BeZnS2 (P-4m2); r²SCAN; enthalpy of mixing ΔH_mix from the F-43m end members ZnS and BeS: 31.29 meV per atom